Calculated properties

Mg3Sb2 [P-3m1] (temperature: 600) was studied in self-consistent phonons (a learned potential corrected by r2SCAN, on DFT's structure as the potential relaxed it when warm), where its lowest static phonon frequency in the supercell at 600 K (SCPH, r2SCAN-corrected potential) equals 18 cm^-1, its lowest static phonon frequency among unit-cell-doubling modes at 600 K from SCPH using an r²SCAN-corrected interatomic potential equals 27 cm^-1, its static ω(Γ) of the lowest optical branch at T = 600 K (SCPH, ML potential corrected to r2SCAN) equals 70 cm^-1, its degree of anharmonicity at 600 K (SCPH, machine-learned potential corrected to r2SCAN) equals 0.41, its SCPH volume V at T = 600 K with an interatomic potential corrected to the r2SCAN level equals 27.07 Å³/atom and its SCPH lattice vibrational free energy at 600 K (r2SCAN-corrected machine-learned force field) equals -174.7 meV atom⁻¹.